With DFT (r2SCAN), we obtain for Y3Ag4AsS8 (R-3m) a shear modulus of 17.2 GPa, a Young's modulus of 47.8 GPa, a Poisson ratio of 0.39, a density of 5.12 g/cm³, a hydrostatic bulk modulus of 69.3 GPa and a universal anisotropy index of 4.6.